Calculated properties

GdAuBi (P63/mmc) was studied in r2SCAN, where its net magnetic moment equals 0.00 μB/atom.
Li2ZnSnTe4 (I-4) was studied in r2SCAN, where its net magnetic moment equals 0.00 μB/atom.